DFT results

tetragonal RbLu(NO3)4 [#114] by DFT-HSE06 -> conventional cell volume (Z = 2) 599.0 Å³
trigonal In7SnPb [#149] by PET-OMAD-S (machine-learned potential) -> volume of the unit cell (Z = 1) 236.8 Å³
orthorhombic Y4Pd3Cu [#25] by DFT-r2SCAN -> unit-cell volume 177.4 Å³, number of atoms in the cell 8
rhombohedral NaYIn2Br6 [#146] by DFT-PBEsol -> cell volume V (hexagonal axes) 1006 Å³, number of atoms in the cell 30